DFT results

Compound	Symmetry	Theory	Result
Gd₃Cu₄P₄O₂	I4/mmm	Boltzmann equation in r²SCAN+U	proportion of κ_lat due to intermode phonon tunnelling at 300 K (Boltzmann transport, r²SCAN+U) 3.32 %; mean relative phonon linewidth at 300 K (BTE, r2SCAN+U) 2.62 %
LaCrTeO6	P-31c	Boltzmann equation in r²SCAN+U	proportion of κ_lat due to intermode phonon tunnelling at 300 K (Boltzmann transport, r²SCAN+U) 3.76 %; mean relative phonon linewidth at 300 K (BTE, r2SCAN+U) 0.94 %
ilmenite-type ZnSnO3	R-3	Boltzmann equation in r²SCAN+U	proportion of κ_lat due to intermode phonon tunnelling at 300 K (Boltzmann transport, r²SCAN+U) 5.00 %; ratio of the largest to the smallest principal lattice thermal conductivity at 300 K in r2SCAN with a Hubbard U correction 1.28; smallest principal value of the r2SCAN+U lattice thermal conductivity tensor at 300 K 5.91 W m⁻¹ K⁻¹; mean relative phonon linewidth at 300 K (r2SCAN+U) 2.3 %; directionally averaged κ_L at 300 K (BTE, r2SCAN+U) 7.01 W m⁻¹ K⁻¹